DFT results

When MgO2 [Pa-3] is calculated with r²SCAN, the mass-specific heat capacity at 300 K is 0.963 kJ/(kg K).

We ran r²SCAN on ThCr2Si2-type Rh₂BaAs₂ and found that its mass-specific heat capacity at 300 K is 0.251 kJ/(kg K).

When IrLu₆O₁₂ [R3̄, no. 148] is calculated with r²SCAN, the mass-specific heat capacity at 300 K is 0.265 kJ/(kg K).

When In₂Bi₄S₉ [P3̄c1, no. 165] is calculated with r2SCAN+rVV10, the mass-specific heat capacity at 300 K is 0.264 kJ/(kg K).